Simulation summary

According to r²SCAN, Prussian blue analogue K2NiFe(CN)6 has a η_Q(N) of 0.00, an absolute value of the nuclear quadrupole coupling constant of nitrogen of 2.67 MHz and a highest NQR transition frequency for N of 2.01 MHz. According to r²SCAN, Hf2NbPt in P4/mmm has a η_Q(Hf) of 0.00, a highest NQR transition frequency for Hf of 119 MHz, a principal EFG component V_zz at the Nb site of 9.11 ×10²¹ V/m² and a η_Q(Nb) of 0.00. At the r²SCAN level, TlBiHgF6 in P-31c shows a η_Q(Tl) of 0.00, a principal EFG component V_zz at the Bi site of 12.3 ×10²¹ V/m², a η_Q(Bi) of 0.00, an absolute value of the nuclear quadrupole coupling constant of bismuth of 125 MHz and a highest NQR transition frequency for Bi of 20.9 MHz. According to r²SCAN, BaSr8Ca2 in C2/m has a η_Q(Ba) of 0.10 and a η_Q(Ca) of 0.71. According to r²SCAN, skutterudite SrRu4Sb12 has a η_Q(Sb) of 0.51, an absolute value of the nuclear quadrupole coupling constant of antimony of 239 MHz and a highest NQR transition frequency for Sb of 68.4 MHz.